Calculated properties

[r2SCAN] SrPdSn6 (space group Amm2): mean Bader charge (Sr) = 1.35 e, mean Bader charge (Pd) = -0.74 e, mean Bader charge (Sn) = -0.10 e
[r2SCAN+rVV10 with HSE06 band edges] Cu2CdGeTe2Se2 (space group C2), V on Cu's site (remark: further charges may be stable): zero phonon line (electron capture at charge +2) = 0.58 eV, relaxation energy (electron capture at charge +2) = 0.18 eV, mean phonon energy (electron capture at charge +2) = 15 meV, lower bound on the Huang Rhys factor (electron capture at charge +2) = 12.0, classical barrier to nonradiative capture (electron capture at charge +2) = 0.22 eV, emission peak if radiative (electron capture at charge +2) = 0.40 eV
[r2SCAN] Mo₃NiTi₄ (space group No. 47): permittivity at 633 nm (ε1) = -5.2, permittivity at 633 nm (ε2) = 21
[LDA] YMnF6 (space group Fm-3m): lowest optical phonon at the zone centre (negative if imaginary) = -49.01 cm⁻¹
[HSE06] C₂PZr₃ (space group No. 194): lowest optical phonon at the zone centre (negative if imaginary) = 87.39 cm⁻¹
[HSE06] F₈Fe₅O₂ (space group No. 14): sizes of the largest moments within atomic spheres (Fe) = 3.91 μB, sizes of the largest moments within atomic spheres (O) = 0.15 μB
[r2SCAN+D3(BJ)] AgGaO₄Sn (space group No. 82) (remark: doubtful): hole mass (harmonic mean over directions) = 2.949 m_e
[r2SCAN] AlInTe₂ (space group No. 122): formation energy = -0.4 eV per atom
[r2SCAN+U+rVV10] FeInO2Cl2 (space group Pmm2): hole density of states mass = 7.6 m_e, effective density of valence states at 300 K = 5.2e+20 per cm³, distance to the next valence band of its spin = 0.01 eV
[DD-RSH-CAM] gamma-Ca₂O₄Si (space group No. 62), lithium substitutional on calcium, site at 0 0 0, multiplicity 4, Wyckoff letter a (remark: further charges may be stable): emission width at 300 K (electron capture at charge 0) = 0.87 eV
[DD-RSH-CAM] AuGeAs (space group C2), Se on As's site: transition level above valence band (+1/0) = 0.26 eV, transition level below conduction band (+1/0) = 0.00 eV
[r2SCAN+rVV10] BaLa6ThAs7O (space group P4/mmm): bulk modulus = 74 GPa
[HSE06] Au2Cu2SnBi (space group I4mm), Ni substituting for Au (next to 1 Au, 4 Bi, 4 Cu and 1 Sn), 1 in 10: density of states within about 0.4 eV of the Fermi level = 0.284 states/eV per atom
[r2SCAN+rVV10] BaAu2SnBi (space group P21/m): field gradient Vzz (Ba) = 2.70 ×10²¹ V/m², field gradient's asymmetry (Ba) = 0.09, quadrupole coupling size (Ba) = 15.4 MHz, highest NQR line (Ba) = 7.71 MHz, field gradient's asymmetry (Sn) = 0.98
[HSE06] Pb₂S₃Sn₂Te (space group No. 2), neutral vacancy on the sulfur sublattice (next to 2 Pb and 4 Sn), 32-atom supercell: calculated widest gap near the Fermi level = 0.580 eV, calculated gap between filled and empty levels = 0.000 eV
[r2SCAN] LiGe2N3 (space group Cmc21): rms displacement at 298 K (Li, a) = 0.100 Å, rms displacement at 298 K (Li, b) = 0.094 Å, rms displacement at 298 K (Li, c) = 0.104 Å, rms displacement at 298 K (Ge, a) = 0.056 Å, rms displacement at 298 K (Ge, b) = 0.056 Å, rms displacement at 298 K (Ge, c) = 0.055 Å